Simulation summary

1. Li2Mn2GaTe5 (space group C2): r2SCAN meta-GGA shear modulus 6 GPa, elastic modulus 17 GPa
2. hexagonal ZnIn2S4 (space group P-3m1): r2SCAN+rVV10 shear modulus 16 GPa, elastic modulus 43 GPa